Computed values

We ran r2SCAN on Mo0.79Ge0.21 amorphous alloy (remark: a learned potential made the glass; some cells are partly ordered; not converged) and found that its S(300 K) is -0.5 μV/K.

We ran r2SCAN on Cu0.58Zr0.42 amorphous alloy (remark: a learned potential made the glass; not converged) and found that its S(300 K) is 3.9 μV/K.

When amorphous Ta56Au35Ti9 is calculated with r2SCAN (remark: a learned potential made the glass; some cells are partly ordered; not converged), the S(300 K) is 1.9 μV/K.

When a-Ti0.62Zn0.12N0.26 is calculated with r2SCAN (remark: a learned potential made the glass; some cells are partly ordered; not converged), the S(300 K) is -1.3 μV/K.